DFT results

r2SCAN+U predicts that Ca10V6O25 (space group #174) has a net magnetic moment of 0.00 μB per formula unit. DFT (r2SCAN) gives C15 HfFe2 (space group #227) a total magnetic moment of 3.7 μB per formula unit. HSE06+D3 predicts that LaY11In12S36 (space group #6) has a net moment of 0.00 μB/formula unit. hybrid DFT (HSE06) predicts that Mg2ZnP2 (space group #156) has a total magnetic moment per formula unit of 0.00 μB. MVS gives BaCaRuGaO6 (space group F-43m) (remark: not the ground state) a net moment of 3.00 μB/formula unit. r2SCAN+rVV10 predicts that Hg2P2Se6 (space group #15) has a total magnetization of 0.00 μB per formula unit. DFT (r2SCAN) predicts that La2MgTiO6 (space group #14) has a total magnetic moment per formula unit of 0.00 μB. PBE+U gives NaMgMnF6 (space group C2/c) (remark: another spin order may be lower) a net moment m per formula unit of 4.00 μ_B. DFT (r2SCAN) gives BaMg2Pb2 (space group #129) a total spin moment per formula unit of 0.00 μB. hybrid DFT (HSE06) gives Ba2YCu4O8 (space group #65) a net moment m per formula unit of 1.00 μ_B. DFT (r2SCAN) predicts that KAgPdF6 (space group #149) has a total magnetic moment of 0.00 μB/formula unit. HSEsol predicts that Sr2Zn3O5 (space group #71) has a net moment m per formula unit of 0.00 μ_B. hybrid DFT (HSE06) predicts that La2O2(SeO4) (space group C2/c) has a total spin moment of 0.00 μB/formula unit. DFT (r2SCAN) gives La6In2Sb (space group P-62m) a net magnetic moment of 5.0 μB/formula unit. r2SCANh gives SrLa2Bi2Mg3O12 (space group #1) a net moment of 0.00 μB/formula unit. DFT (r2SCAN) predicts that Na3AlF6 (space group R-3) has a net magnetic moment of 0.00 μB per formula unit.